- ordered K₀.₅Na₀.₅B₅C (space group No. 107): G0W0@r2SCAN smallest direct energy gap from single-shot GW with r²SCAN orbitals and eigenvalues 2.35 eV, G₀W₀/r²SCAN gap difference Eg(direct) − Eg(fundamental) 0.11 eV
- AlLiS₂ (space group No. 122): DD-r2SCANH DD-r²SCANH Eg(min. direct) − Eg(fundamental) 0.00 eV
- NbV₂Te₆ (space group No. 12): r2SCAN+rVV10 calculated band gap 0.0 eV
- LaCaSi₄ (space group No. 119): r2SCAN+rVV10 atomic volume 21 Å3/atom